Formula	Space group	System	Theory	Remark	Result
LaGa$_2$ on top of Ge(111)	-	-	r²SCAN with HSE06 band edges	this method failed its lab check	n-type Schottky barrier height 0.36 eV; p-type Schottky barrier height 0.29 eV
AgNa$_2$YCl$_6$	R3	-	DFT-r2SCAN	-	electron effective mass m* 1.03 m₀
L12 NbRu3	Pm-3m	Sc substituting for Nb, 1 in 8	AM05	doubtful: it includes the strain energy of another functional's geometry	substitution energy 0.52 eV
Sc2MnAl3	R-3m	-	DFT-r2SCAN	-	number of electrons in occupied 3d states per Sc atom 1.8; occupied Sc 3d band center relative to the Fermi level -1.50 eV; number of electrons in occupied 3d states per Mn atom 5.7; occupied Mn 3d band center relative to the Fermi level -2.70 eV; number of electrons in occupied 3p states per Al atom 2.6; occupied Al 3p band center relative to the Fermi level -3.05 eV